DFT results

Task: estimate the r2SCAN+rVV10 result for ThI3F in Cmc2_1.
Answer: magnetic moment 0.00 μB/formula unit

Task: estimate the r²SCAN result for VAuS2 in P6_3/mmc.
Answer: magnetic moment 0.00 μB/formula unit

Q: What does r2SCAN+rVV10 give for TlAcPo2 in R-3m?
A: The magnetic moment is 0.00 μB/formula unit.

Q: What does r2SCAN+U+rVV10 give for VMnNaO4 in Pnma?
A: The magnetic moment is 0.00 μB/formula unit.

Q: What does r²SCAN give for BiYO4 in P2/c?
A: The magnetic moment is 0.00 μB/formula unit.

Task: estimate the r²SCAN result for MnBa2TeO6 in I4/mmm.
Answer: magnetic moment 0.00 μB/formula unit

Task: estimate the r²SCAN result for Hf2KSbO6 in R3m.
Answer: magnetic moment 0.00 μB/formula unit

Q: What does PBE give for TiFeO3 in R3c?
A: The magnetic moment is 0.00 μB/formula unit.

Task: estimate the PBE0 result for Lu8Y7FeO32 in Cm (remark: the magnetic order is undecided).
Answer: magnetic moment 5.00 μB/formula unit

Task: estimate the r2SCAN+rVV10 result for RbKSe in P-62m.
Answer: magnetic moment 0.00 μB/formula unit

Q: What does r2SCAN+U give for Ba3FeF9 in Pnma?
A: The magnetic moment is 5.00 μB/formula unit.

Task: estimate the rVV10 result for CuCrSi2Te6 in R3 (remark: another spin order may be lower).
Answer: magnetic moment 2.49 μB/formula unit